Computed values

We ran r²SCAN on F6GaTa (space group Ia-3, No. 206) and found that its total magnetic moment is 0.00 μB per formula unit.
When BaBrCuO2 (space group Cmcm, No. 63) is calculated with r²SCANh, the total magnetic moment is 0.00 μB per formula unit.
When Au3Tm (space group I4/mmm, No. 139) is calculated with LDA (remark: 4f moments left out), the total magnetic moment is 0.00 μB per formula unit.
We ran HSEsol on hafnium carbodiimide (space group Pbcn, No. 60) and found that its total magnetic moment is 0.00 μB per formula unit.
When Am2Cl6K (space group P-31m, No. 162) is calculated with r²SCAN+rVV10, the total magnetic moment is 13.00 μB per formula unit.
When CrMo11O48W12 (space group Cmmm, No. 65) is calculated with r²SCAN+U, the total magnetic moment is 48.00 μB per formula unit.
When Mn4NiO8 (space group C2/m, No. 12) is calculated with r²SCAN+U, the total magnetic moment is 12.00 μB per formula unit.
When NiCo2S6 (space group Pbca) is calculated with r²SCAN (remark: the magnetic order is undecided), the total magnetic moment is 2.00 μB per formula unit.